Within DFT (r2SCAN), Na5NpO6 (C2/m, no. 12) is found to have a constant-volume heat capacity at 50 K of 37 J/(mol K), a constant-volume heat capacity at 100 K of 113 J/(mol K), a constant-volume heat capacity at 200 K of 209 J/(mol K), a constant-volume heat capacity at 298 K of 250 J/(mol K), a constant-volume heat capacity at 600 K of 284 J/(mol K) and a constant-volume heat capacity at 1000 K of 294 J/(mol K).
Sr3Ga2Si2 (Immm) was studied in DFT (r2SCAN), where its formation energy relative to the convex hull equals 0.0 meV/atom, its cohesive energy per atom equals 3.50 eV atom⁻¹, its N(EF) equals 0.27 per eV per atom, its unrenormalised electronic heat capacity coefficient equals 4.48 mJ/(mol K²) and its ρ equals 4.04 g/cc.
Pd2Sc3Si4 (C2/m, no. 12) was studied in DFT (r2SCAN), where its formation energy relative to the convex hull equals 45 meV/atom, its cohesive energy per atom equals 5.21 eV atom⁻¹, its N(EF) equals 0.34 per eV per atom, its unrenormalised electronic heat capacity coefficient equals 7.20 mJ/(mol K²) and its ρ equals 5.05 g/cc.
RbCr2F12 (P1) was studied in r2SCAN+U+rVV10, where its formation energy relative to the convex hull equals 12 meV/atom, its N(EF) equals 0.49 per eV per atom, its unrenormalised electronic heat capacity coefficient equals 17.2 mJ/(mol K²) and its ρ equals 3.48 g/cc.
Al2B4N3P3 (C222, no. 21) was studied in DFT (r2SCAN), where its lowest zone-center optical phonon frequency (negative if imaginary) equals 188.5 cm⁻¹, its directionally averaged linear coefficient of thermal expansion (CTE) at 300 K equals 3.598 10⁻⁶/K, its average Grüneisen parameter at 300 K equals 0.811, its heat capacity at constant pressure (300 K) equals 180.6 J/(mol K) and its S(298.15 K) equals 124.4 J/(mol K).
BaCoGaZn2 (P4/mmm, no. 123) was studied in DFT (r2SCAN), where its formation energy relative to the convex hull equals 95 meV/atom, its cohesive energy per atom equals 2.72 eV atom⁻¹, its N(EF) equals 0.28 per eV per atom, its unrenormalised electronic heat capacity coefficient equals 3.35 mJ/(mol K²) and its ρ equals 6.28 g/cc.
F6Fr3Zn (Fm-3m, no. 225) was studied in DFT (r2SCAN), where its formation energy relative to the convex hull equals 0.0 meV/atom, its N(EF) equals 0.37 per eV per atom, its unrenormalised electronic heat capacity coefficient equals 8.8 mJ/(mol K²), its ρ equals 6.51 g/cc and its formation energy with SOC equals -2.563 eV atom⁻¹.
Within r2SCAN+rVV10, amorphous Ge8Se61S31 (remark: a learned potential made the glass) is found to have a phonon entropy at 300 K of 4.79 k_B per atom and a zero-point energy of 31.1 meV/atom.
Within r2SCAN+U, NaBaCe2(CO3)4F (P63/mmc) is found to have a vibrational entropy at 50 K of 40 J/(mol K), a vibrational entropy at 100 K of 136 J/(mol K), a vibrational entropy at 200 K of 307 J/(mol K), a vibrational entropy at 298 K of 435 J/(mol K), a vibrational entropy at 600 K of 710 J/(mol K) and a vibrational entropy at 1000 K of 947 J/(mol K).
Experiment gives TiSi (Pnma) a standard entropy of 49 J/(mol K) (orthorhombic, 298 K). FeB-type TiSi (Pnma) was studied in r2SCAN, harmonic, where its ratio of the frequencies just above and just below the lowest phonon gap in r2SCAN (1 for a gapless spectrum) equals 1.05, its phonon zero-point energy computed with the r2SCAN functional equals 55.3 meV/atom and its r2SCAN phonon entropy Sph(298 K) equals 39.4 J/(mol K).
Within DFT (r2SCAN), CuMn5S8 (F-43m, no. 216) is found to have a formation energy relative to the convex hull of 19 meV/atom, a cohesive energy per atom of 3.98 eV atom⁻¹, a N(EF) of 0.42 per eV per atom, an unrenormalised electronic heat capacity coefficient of 13.9 mJ/(mol K²) and a ρ of 3.92 g/cc.
Within PBEsol+DMFT, Re3TaTi (Fmm2, no. 42) (at 10 gigapascals) is found to have an electronic specific-heat coefficient γ of 7.405 mJ/(mol K²).
Within DFT (r2SCAN), TiAgAuIn (I-4m2) is found to have a formation energy relative to the convex hull of 93 meV/atom, a cohesive energy per atom of 3.54 eV atom⁻¹, a N(EF) of 0.42 per eV per atom, an unrenormalised electronic heat capacity coefficient of 3.92 mJ/(mol K²), a ρ of 10.74 g/cc and a formation energy with SOC of -0.214 eV atom⁻¹.
Within PBEsol+DMFT, Re4SiV3 (Pmmm, no. 47) is found to have an electronic specific-heat coefficient γ of 10.064 mJ/(mol K²).
Co7Mn (P-6m2, no. 187) was studied in PBEsol+DMFT, where its electronic specific-heat coefficient γ equals 85.84 mJ/(mol K²).
Within DFT (r2SCAN), BaIn5Ir2 (Immm, no. 71) is found to have a formation energy relative to the convex hull of 0.0 meV/atom, a cohesive energy per atom of 3.96 eV atom⁻¹, a N(EF) of 0.48 per eV per atom, an unrenormalised electronic heat capacity coefficient of 9.04 mJ/(mol K²), a ρ of 9.33 g/cc and a formation energy with SOC of -0.422 eV atom⁻¹.
Within r2SCAN+U, Cr2F8Mo (C2/m, no. 12) is found to have a formation energy relative to the convex hull of 96 meV/atom, a N(EF) of 0.09 per eV per atom, an unrenormalised electronic heat capacity coefficient of 2.4 mJ/(mol K²) and a ρ of 4.20 g/cc.
In experiments on Al3Ni (orthorhombic, Pnma), the standard entropy is 26.45 cal/(mol K) (298 K). Within DFT (r2SCAN), Al3Ni (Pmmm, no. 47) is found to have a lowest zone-center optical phonon frequency (negative if imaginary) of 150.3 cm⁻¹, a directionally averaged linear coefficient of thermal expansion (CTE) at 300 K of 15.33 10⁻⁶/K, an average Grüneisen parameter at 300 K of 2.125, a heat capacity at constant pressure (300 K) of 92.64 J/(mol K) and a S(298.15 K) of 105.60 J/(mol K).
GaMgPd2 (Fm-3m, no. 225) was studied in DFT (r2SCAN), where its lowest zone-center optical phonon frequency (negative if imaginary) equals 117.1 cm⁻¹, its directionally averaged linear coefficient of thermal expansion (CTE) at 300 K equals 15.72 10⁻⁶/K, its average Grüneisen parameter at 300 K equals 2.435, its heat capacity at constant pressure (300 K) equals 98.60 J/(mol K) and its S(298.15 K) equals 145.76 J/(mol K).
Mg2O8Te3 (C2/c, no. 15) was studied in DFT (r2SCAN), where its constant-volume heat capacity at 50 K equals 42 J/(mol K), its constant-volume heat capacity at 100 K equals 104 J/(mol K), its constant-volume heat capacity at 200 K equals 196 J/(mol K), its constant-volume heat capacity at 298 K equals 247 J/(mol K), its constant-volume heat capacity at 600 K equals 300 J/(mol K) and its constant-volume heat capacity at 1000 K equals 315 J/(mol K).
Within DFT (r2SCAN), Er2Mg2Ru (I4/mmm, no. 139) is found to have a constant-volume heat capacity at 50 K of 44.5 J/(mol K), a constant-volume heat capacity at 100 K of 89.0 J/(mol K), a constant-volume heat capacity at 200 K of 113.5 J/(mol K), a constant-volume heat capacity at 298 K of 119.5 J/(mol K), a constant-volume heat capacity at 600 K of 123.5 J/(mol K) and a constant-volume heat capacity at 1000 K of 124.0 J/(mol K).
Ca8Pt2Sn (C2/m, no. 12) was studied in DFT (r2SCAN), where its formation energy relative to the convex hull equals 68 meV/atom, its cohesive energy per atom equals 3.46 eV atom⁻¹, its N(EF) equals 0.47 per eV per atom, its unrenormalised electronic heat capacity coefficient equals 12.1 mJ/(mol K²), its ρ equals 4.11 g/cc and its formation energy with SOC equals -0.597 eV atom⁻¹.
Within DFT (r2SCAN), AlMnS4Zn (Imma, no. 74) is found to have a constant-volume heat capacity at 50 K of 28.0 J/(mol K), a constant-volume heat capacity at 100 K of 81.2 J/(mol K), a constant-volume heat capacity at 200 K of 137.2 J/(mol K), a constant-volume heat capacity at 298 K of 155.4 J/(mol K), a constant-volume heat capacity at 600 K of 169.4 J/(mol K) and a constant-volume heat capacity at 1000 K of 172.9 J/(mol K).
Ba2CoGe (R3m) was studied in PBEsol+DMFT, where its electronic specific-heat coefficient γ equals 14.848 mJ/(mol K²).